First-principles data

Calculations on ScZrIr (No. 62) with DFT-r2SCAN yield a principal EFG component Vzz at the Sc site of -1.60 ×10²¹ V/m², an asymmetry parameter of the electric field gradient at Sc of 0.17, an absolute value of the nuclear quadrupole coupling constant of scandium of 8.49 MHz, a highest nuclear quadrupole resonance frequency of scandium of 1.81 MHz, a principal EFG component Vzz at the Zr site of -2.88 ×10²¹ V/m² and an asymmetry parameter of the electric field gradient at Zr of 0.72.
With r²SCAN+rVV10, we obtain for Tl2B2Se7 (C2/c) (at 600 K) a median group velocity of heat-carrying phonons along the direction of lowest thermal conductivity of 0.90 km s⁻¹ and a median heat-carrier lifetime in the least thermally conductive direction of 7.3 ps.